Computed values

crystal & space group & method & result \\
\hline
Co$_{3}$Ru & Cmc2$_{1}$, no. 36 & SevenNet-0 (machine-learned potential) & volume of the unit cell 185.1 Å³; number of atoms in the cell 16 \\
GaTlSSe & P3m1, no. 156 & PET-OMat-S+D3(BJ) (machine-learned potential) & volume of the unit cell (Z = 1) 101.6 Å³ \\
B1 HfN & - & GGA-PBE & volume of the unit cell 94.08 Å³; number of atoms in the cell 8 \\
PtK$_{2}$SeS & C2/c, no. 15 & rev-vdW-DF2 & volume of the unit cell (20 atoms) 513.0 Å³ \\
Ba$_{2}$CaLa$_{3}$Ge$_{3}$Sn$_{3}$ & C2, no. 5 & r²SCAN & volume of the unit cell 753.9 Å³; number of atoms in the cell 24 \\
CoMo$_{4}$Si & I422, no. 97 & MACE-MPA-0 (machine-learned potential) & volume of the unit cell (Z = 2) 169.3 Å³; volume per atom 14.11 Å³ \\
ZnRhHf$_{2}$ & Fm$\bar{3}$m, no. 225 & PET-OMAD-S (machine-learned potential) & volume of the unit cell 276.7 Å³; number of formula units Z 4 \\
CuBaAs & P6$_{3}$/mmc, no. 194 & r²SCAN & volume of the unit cell (6 atoms) 150.7 Å³ \\